First-principles data

[DFT (r2SCAN)] LiPt2Be [P4/mmm, no. 123]: phonon-limited resistivity along the most conductive direction at 300 K = 3.03 μΩ cm, resistivity anisotropy ρ_max/ρ_min = 1.06, phonon-limited resistivity at 77 K from the Ziman formula (r2SCAN) = 0.47 μΩ cm, temperature coefficient of the phonon-limited resistivity at 300 K in r2SCAN = 0.393 % per K, r2SCAN Drude scattering time τ at 300 K = 27.2 fs, ħω_p (r²SCAN) = 7.63 eV
[DFT (r2SCAN)] Y(CO3)(OH) [Fdd2, no. 43]: formation energy per atom = -2.3 eV/atom
[DFT-PBEsol] LaMgAg [P-62m, no. 189]: intrinsic coherence length ξ0 = 159 nm, product λ⟨ω²⟩ of EPC constant and mean square phonon frequency = 80 meV², Fermi-surface variation of the superconducting energy gap Δ = 20 %, London magnetic penetration depth of the defect-free crystal = 79 nm, logarithmic average phonon frequency ω_log = 8.7 meV
[r²SCAN+rVV10, from the Fermi surface] Hf2BCl2 [R-3m, no. 166]: average plasma frequency = 2.82 eV
[DFT-PBEsol] AgCuSn [F-43m], on the lattice of AgCuAl: N(E) within ~0.2 eV of EF = 0.318 states/eV per atom, mean Fermi velocity ⟨vF⟩ = 12.75 10⁵ m/s, orientationally averaged unscreened plasma frequency = 9.116 eV, direction-averaged ρλ = 7.641 10⁻¹⁶ Ω m²
[HSE06 under pressure (with r²SCAN's cells and pressures)] Rb2SrS2 [Ibam]: HSE06 minimum direct gap deformation potential dE_g^dir/d ln V = -3.15 eV
[DFT-PBEsol] AlB2-type HfB2: single-crystal elastic constant C33 = 478.1 GPa, single-crystal elastic constant C44 = 280.0 GPa, Poisson's ratio (Voigt–Reuss–Hill average) = 0.134, speed of sound (longitudinal, polycrystalline) = 7.316 km s⁻¹, S-wave velocity of the polycrystalline material = 4.756 km s⁻¹, elastic Debye temperature θD = 727.3 K [observed: Poisson's ratio = 0.12 (298 K), Debye temperature = 499 K (calorimetric, low temperature, acoustic modes only convention, low-temperature heat capacity)]
[DD-r²SCANH] BeCN2 [Pna2_1, no. 33]: bandgap difference (lowest direct − fundamental, DD-r2SCANH) = 0.24 eV
[DFT (r2SCAN)] Y3Ni4In13 [Pm-3n, no. 223]: mass per unit volume = 7.73 g/cm³, energy relative to competing phases = 19 meV atom⁻¹, cohesive energy = 3.50 eV/atom, DOS at the Fermi level = 0.36 per eV per atom
[PBE+D3(BJ)] InSbSTe2 [R3m, no. 160], two-dimensional (2D) nanosheet, 2L: cleavage energy = 0.4 J/m²
[revPBE] ZrHfC [R3m]: N(E) within ~0.2 eV of EF = 0.504 states/eV per atom, mean Fermi velocity ⟨vF⟩ = 3.913 10⁵ m/s
[DFT (r2SCAN)] NaAuSe [Pmma, no. 51]: formation energy per atom = -0.7 eV/atom
[DFT-PBEsol] Zn3NSb [Pm-3m]: mass per unit volume = 7.321 g/cm³, mean NN distance = 2.286 Å, unit-cell parameter a = 4.223 Å, Zn-site bond length averaged over the 2 nearest neighbours = 2.111 Å
[r²SCAN+rVV10] CsCrH3 [I4/mcm, no. 140]: computed E_gap = 1.8 eV
[DFT (LDA)] BaAsBr [Cc, no. 9] (remark: doubtful: it includes the strain energy of another functional's geometry): formation energy per atom = -1.1 eV/atom
[r²SCAN, for the best-conducting or the mean polarisation] CaZn [Pm-3m]: ħω_p of the lowest plasmon (most conductive polarisation or polarisation average) = 9.60 eV